Q: What does r2SCAN give for Mg$_2$PtZn [No. 59]?
A: The real relative permittivity (n² − k²) at 633 nm is -20 and the imaginary permittivity ε″ at 633 nm is 17.